- monoclinic Pb4Cd2TeSSe4 (C2): M06-SX computed smallest direct gap 1.286 eV
- tetragonal Ga2GePo (I-42d): HSE06 hybrid DFT computed least direct gap 0.21 eV, computed band gap with spin-orbit coupling 0.00 eV